{"formula": "Ti₄AlAsN₂", "sg": "#187", "xc": "DFT (r2SCAN)", "N(E_F) [per eV per atom]": 0.44}
{"formula": "NbMo2Se4S2", "sg": "R3m", "xc": "r²SCAN+rVV10", "remark": "metallic, and in good metals electrons carry most of the heat", "Pugh's ductility index (B/G)": 1.68, "speed of longitudinal sound waves [km s⁻¹]": 3.92, "S-wave velocity V_S [km s⁻¹]": 2.26, "v_m [km s⁻¹]": 2.51, "θ_Debye [K]": 273, "κ_min [W/mK]": 0.63}